Cs$_{2}$AgCl$_{4}$ (I4/mmm) was studied in HSEsol, where its calculated E$_{gap}$ equals 0.0 eV. zinc germanium nitride (R$\bar{3}$m) was studied in PBEsol, where its calculated E$_{gap}$ equals 0.7 eV. Measurements on ZnGeN2 (Pna21) find a band gap of 3.3 eV (approximate value). cubic perovskite potassium trifluorozincate (at 12 GPa) was studied in GW (G0W0@LDA), where its calculated E$_{gap}$ equals 8.2 eV. BaCuSF (P4/nmm) was studied in HSE06, where its calculated E$_{gap}$ equals 2.8 eV. Experimentally, it has a band gap of 3.2 eV (P4/nmm, 298 K, bulk, undoped).